{"compound": "K3Na2AuO2Te", "space_group": "P-4m2", "method": "LDA", "unit cell volume (Z = 1) [Å³]": 223.6}
{"compound": "monoclinic Na2Pb2S3", "space_group": "C2/m", "method": "LDA", "cell volume V [Å³]": 382.7, "number of atoms in the cell": 14}
{"compound": "tetragonal TiRh2Ni", "space_group": "P4/mmm", "method": "SevenNet-l3i5 (machine-learned potential)", "cell volume [Å³]": 54.88, "number of atoms in the cell": 4, "volume per atom [Å³]": 13.72}
{"compound": "rock-salt YN", "space_group": "Fm-3m", "method": "WC", "volume of the unit cell (8 atoms) [Å³]": 115.2}
{"compound": "triclinic SnSSe", "space_group": "P1", "method": "MACE-MPA-0 (machine-learned potential)", "conventional cell volume [Å³]": 373.6, "number of atoms in the cell": 12, "volume per atom [Å³]": 31.14}
{"compound": "orthorhombic Ni2PtAl3", "space_group": "Cmmm", "method": "r2SCAN", "unit-cell volume [Å³]": 179.2, "number of formula units Z": 2}
{"compound": "SrH2", "space_group": "Fm-3m", "method": "PBEsol", "cell volume (Z = 4) [Å³]": 195.0}
{"compound": "rhombohedral CuSnO3", "space_group": "R-3", "method": "PBE", "remark": "not the ground state", "unit-cell volume (hexagonal axes, Z = 6) [Å³]": 352.2}
{"compound": "HfNiSi2", "space_group": "Pmn21", "method": "PBE", "conventional cell volume [Å³]": 113.8, "number of formula units Z": 2, "volume per atom [Å³]": 14.22}
{"compound": "wurtzite AlSb", "space_group": "P63mc", "method": "r2SCAN", "conventional cell volume [Å³]": 118.2, "number of atoms in the cell": 4}
{"compound": "Pd4Cu3Ge", "space_group": "I4/mmm", "method": "PBEsol", "volume of the unit cell (16 atoms) [Å³]": 213.2, "volume per atom [Å³]": 13.32}
{"compound": "orthorhombic TlTa2S4", "space_group": "Imm2", "method": "r2SCAN", "volume of the conventional unit cell (Z = 2) [Å³]": 317.8}